Q: What does DFT-r2SCAN give for Zr2TiIr2 [Immm]?
A: The energy above hull is 64 meV/atom, the cohesive energy is 6.89 eV/atom, the states at Fermi level is 0.92 per eV per atom, the unenhanced Sommerfeld coefficient is 10.85 mJ/(mol K²), the density is 10.99 g/cm³ and the formation energy with spin-orbit coupling is -0.831 eV/atom.

Task: estimate the DFT-r2SCAN result for Heusler MnRu$_{2}$Si [#225].
Answer: energy above hull 0.0 meV/atom, cohesive energy 5.69 eV/atom, states at Fermi level 0.49 per eV per atom, unenhanced Sommerfeld coefficient 4.60 mJ/(mol K²) and density 9.30 g/cm³

Task: estimate the DFT-r2SCAN result for BS$_{5}$Sc$_{6}$ [#12].
Answer: energy above hull 0.0 meV/atom, cohesive energy 5.69 eV/atom, states at Fermi level 0.38 per eV per atom, unenhanced Sommerfeld coefficient 10.8 mJ/(mol K²) and density 3.51 g/cm³

Task: estimate the DFT-r2SCAN result for CaIn2N2 [R-3m].
Answer: energy above hull 81 meV/atom, cohesive energy 3.78 eV/atom, states at Fermi level 0.004 per eV per atom, unenhanced Sommerfeld coefficient 0.05 mJ/(mol K²) and density 6.28 g/cm³

Q: What does DFT-r2SCAN give for Am$_{2}$Fr$_{2}$KO$_{14}$Si$_{4}$ [#65]?
A: The energy above hull is 0.0 meV/atom, the states at Fermi level is 0.03 per eV per atom, the unenhanced Sommerfeld coefficient is 1.8 mJ/(mol K²), the density is 5.83 g/cm³ and the formation energy with spin-orbit coupling is -2.852 eV/atom.

Task: estimate the DFT-r2SCAN result for B$_{4}$MgMo [#191].
Answer: energy above hull 33 meV/atom, cohesive energy 5.67 eV/atom, states at Fermi level 0.16 per eV per atom, unenhanced Sommerfeld coefficient 2.28 mJ/(mol K²) and density 5.00 g/cm³

Task: estimate the DFT-r2SCAN result for Ag$_{5}$In$_{5}$Mg$_{2}$ [#47].
Answer: energy above hull 206 meV/atom, cohesive energy 2.40 eV/atom, states at Fermi level 0.32 per eV per atom, unenhanced Sommerfeld coefficient 9.1 mJ/(mol K²) and density 7.09 g/cm³

Task: estimate the DFT-r2SCAN result for Nb$_{2}$NiSi$_{2}$ [#12].
Answer: energy above hull 25 meV/atom, cohesive energy 6.11 eV/atom, states at Fermi level 0.17 per eV per atom, unenhanced Sommerfeld coefficient 2.00 mJ/(mol K²) and density 7.04 g/cm³

Q: What does r²SCAN+U give for AmCe$_{3}$O$_{16}$V$_{4}$ [#115]?
A: The energy above hull is 0.0 meV/atom, the states at Fermi level is 0.47 per eV per atom, the unenhanced Sommerfeld coefficient is 26.6 mJ/(mol K²), the density is 5.30 g/cm³ and the states at Fermi level with spin-orbit coupling is 0.44 per eV per atom.

Q: What does DFT-r2SCAN give for FeTa$_{6}$W [#139]?
A: The energy above hull is 44 meV/atom, the cohesive energy is 7.56 eV/atom, the states at Fermi level is 0.71 per eV per atom, the unenhanced Sommerfeld coefficient is 13.36 mJ/(mol K²), the density is 16.3 g/cm³ and the formation energy with spin-orbit coupling is -0.016 eV/atom.

Task: estimate the DFT-r2SCAN result for Ag$_{2}$LiNpS$_{4}$ [#10].
Answer: energy above hull 77 meV/atom, cohesive energy 3.91 eV/atom, states at Fermi level 0.06 per eV per atom, unenhanced Sommerfeld coefficient 1.12 mJ/(mol K²), density 6.21 g/cm³ and formation energy with spin-orbit coupling -0.978 eV/atom

Task: estimate the DFT-r2SCAN result for BaSrInGa [Amm2].
Answer: energy above hull 71 meV/atom, cohesive energy 2.74 eV/atom, states at Fermi level 0.70 per eV per atom, unenhanced Sommerfeld coefficient 6.64 mJ/(mol K²) and density 4.72 g/cm³

Task: estimate the DFT-r2SCAN result for La3RhIn5 [P-62m].
Answer: energy above hull 0.0 meV/atom, cohesive energy 3.98 eV/atom, states at Fermi level 0.47 per eV per atom, unenhanced Sommerfeld coefficient 9.90 mJ/(mol K²) and density 7.53 g/cm³

Task: estimate the DFT-r2SCAN result for Al$_{5}$Pt$_{3}$Y$_{2}$ [#36].
Answer: energy above hull 30 meV/atom, cohesive energy 5.41 eV/atom, states at Fermi level 0.42 per eV per atom, unenhanced Sommerfeld coefficient 10.0 mJ/(mol K²), density 8.27 g/cm³ and formation energy with spin-orbit coupling -1.085 eV/atom

Q: What does DFT-r2SCAN give for Pt6FeCr [P4/mmm, tetragonal]?
A: The energy above hull is 0.0 meV/atom, the cohesive energy is 5.60 eV/atom, the states at Fermi level is 1.07 per eV per atom, the unenhanced Sommerfeld coefficient is 20.24 mJ/(mol K²), the density is 17.98 g/cm³ and the formation energy with spin-orbit coupling is -0.301 eV/atom.

Task: estimate the DFT-r2SCAN result for GaMn$_{2}$V$_{2}$ [#6].
Answer: energy above hull 32 meV/atom, cohesive energy 3.98 eV/atom, states at Fermi level 0.38 per eV per atom, unenhanced Sommerfeld coefficient 4.55 mJ/(mol K²) and density 6.88 g/cm³

Task: estimate the DFT-r2SCAN result for CoNb$_{2}$Pd [#123].
Answer: energy above hull 35 meV/atom, cohesive energy 5.62 eV/atom, states at Fermi level 0.67 per eV per atom, unenhanced Sommerfeld coefficient 6.28 mJ/(mol K²) and density 9.57 g/cm³

Q: What does DFT-r2SCAN give for Mg$_{14}$MnZn [#187]?
A: The energy above hull is 42 meV/atom, the cohesive energy is 1.77 eV/atom, the states at Fermi level is 0.40 per eV per atom, the unenhanced Sommerfeld coefficient is 15.0 mJ/(mol K²) and the density is 2.24 g/cm³.

Task: estimate the DFT-r2SCAN result for Pd3Ag5 [Cmmm].
Answer: energy above hull 4 meV/atom, cohesive energy 3.40 eV/atom, states at Fermi level 0.28 per eV per atom, unenhanced Sommerfeld coefficient 5.28 mJ/(mol K²) and density 10.94 g/cm³

Task: estimate the r²SCAN+rVV10 result for Pu3NaCs4Br12 [Im-3m, cubic].
Answer: energy above hull 6 meV/atom, cohesive energy 3.61 eV/atom, states at Fermi level 0.45 per eV per atom, unenhanced Sommerfeld coefficient 21.4 mJ/(mol K²), density 4.81 g/cm³ and formation energy with spin-orbit coupling -1.918 eV/atom

Task: estimate the DFT-r2SCAN result for As$_{2}$Sc$_{3}$ [#83].
Answer: energy above hull 45 meV/atom, cohesive energy 4.84 eV/atom, states at Fermi level 0.66 per eV per atom, unenhanced Sommerfeld coefficient 7.80 mJ/(mol K²) and density 4.57 g/cm³

Q: What does DFT-r2SCAN give for CoPdPt2 [P4/mmm]?
A: The energy above hull is 0.0 meV/atom, the cohesive energy is 5.18 eV/atom, the states at Fermi level is 0.81 per eV per atom, the unenhanced Sommerfeld coefficient is 7.60 mJ/(mol K²), the density is 16.23 g/cm³ and the formation energy with spin-orbit coupling is -0.123 eV/atom.

Q: What does r²SCAN+rVV10 give for CoTeS [P3m1]?
A: The energy above hull is 137 meV/atom, the cohesive energy is 3.76 eV/atom, the states at Fermi level is 0.46 per eV per atom, the unenhanced Sommerfeld coefficient is 3.24 mJ/(mol K²), the density is 6.47 g/cm³ and the formation energy with spin-orbit coupling is -0.237 eV/atom.

Task: estimate the DFT-r2SCAN result for GaRhZn [#47].
Answer: energy above hull 28 meV/atom, cohesive energy 3.76 eV/atom, states at Fermi level 0.27 per eV per atom, unenhanced Sommerfeld coefficient 1.92 mJ/(mol K²) and density 7.91 g/cm³